[r²SCAN+rVV10] GeF2 (Pnma) (remark: has imaginary modes; without LO-TO splitting): maximum zone-center phonon frequency (no LO-TO splitting) = 581 cm-1
[r²SCAN] ordered Sc0.25In0.5Al0.25N (Cmmm) (remark: without LO-TO splitting): maximum zone-center phonon frequency (no LO-TO splitting) = 668 cm-1
[rVV10] ordered InSe0.75S0.25 (R3m), 1.5 GPa (remark: without LO-TO splitting): maximum zone-center phonon frequency (no LO-TO splitting) = 255 cm-1
[GGA-PBEsol] CsLiMnTe2 (I-4m2), ε_biax = +0.8% in the (001) plane (remark: not the ground state; without LO-TO splitting): maximum zone-center phonon frequency (no LO-TO splitting) = 320 cm-1